Simulation summary

rhombohedral SnHgS₂ (space group R3m) / rev-vdW-DF2 / unit-cell volume (hexagonal axes, Z = 3) 335.7 Å³
rhombohedral Mg₅SeS₄ (space group R3̄m) / r2SCAN+rVV10 / unit cell volume (hexagonal axes, 30 atoms) 540.6 Å³
Pb2HgSn3S6 (space group C2/m) / PET-MAD-S 1.6 (machine-learned potential) / cell volume V 623.3 Å³ / number of atoms in the cell 24
cubic InZnSc (space group F4̄3m) / HSE12s / volume of the conventional unit cell (12 atoms) 260.9 Å³
monoclinic InFe₄Zr₃ (space group C2/m) / PET-OMat-S (machine-learned potential) / unit cell volume 249.0 Å³ / number of atoms in the cell 16
trigonal ZrLiKF₆ (space group P312) / DFT-PBEsol / unit cell volume (Z = 1) 144.5 Å³
Zr3Fe (space group Cmcm) / DFT-PBEsol / unit cell volume (16 atoms) 306.1 Å³
hexagonal AlPt₅ (space group P6̄2m) / PET-OMat-S (machine-learned potential) / unit cell volume 92.47 Å³ / number of formula units Z 1 / volume per atom 15.41 Å³
tetragonal zirconium titanate (ZrTiO₄) (space group I4̄m2) / DFT-HSE06 / cell volume V 153.2 Å³ / number of atoms in the cell 12 / volume per atom 12.77 Å³
orthorhombic Co₂MoTa (space group Cmmm) / revTPSS / cell volume V 105.0 Å³ / number of formula units Z 2 / volume per atom 13.13 Å³
hexagonal CdNaAs (space group P6₃/mmc) / r2SCAN+rVV10 / volume of the conventional unit cell (6 atoms) 140.6 Å³
trigonal HfLu₂N₃ (space group P3̄m1) / DFT-r2SCAN / volume of the conventional unit cell (6 atoms) 75.42 Å³
hexagonal vanadium diphosphide (VP₂) (space group P6/mmm) / AM05 / conventional cell volume 37.27 Å³ / number of formula units Z 1 / volume per atom 12.42 Å³
trigonal Sn₄TeS₃Se₄ (space group P3m1) / r2SCAN+D3(BJ) / volume of the conventional unit cell (12 atoms) 312.6 Å³
tetragonal CuLiO (space group I4/mmm) / DFT-PBE / conventional cell volume (24 atoms) 280.6 Å³ / volume per atom 11.69 Å³
tetragonal TaBiPb₂O₆ (space group P4/mmm) / DFT-r2SCAN / unit cell volume 152.6 Å³ / number of formula units Z 1 / volume per atom 15.26 Å³